DFT results

1. CoMn3Nb2 in P63/mmc: r²SCAN average vacancy-set energy 2.64 eV
2. GaTiCo2 in Fm-3m: r²SCAN average vacancy-set energy 1.54 eV
3. CrB-type PdZr: r²SCAN average vacancy-set energy 2.17 eV
4. YSi3 in I4/mmm: r²SCAN average vacancy-set energy 0.46 eV
5. Sr2Au6Ga3 in R-3c: r²SCAN average vacancy-set energy 0.79 eV
6. Cu8HfSc3 in P4/mmm: r²SCAN average vacancy-set energy 1.42 eV